A-type Y2O3 by PBE => unit cell volume (5 atoms) 68.70 Å³, volume per atom 13.74 Å³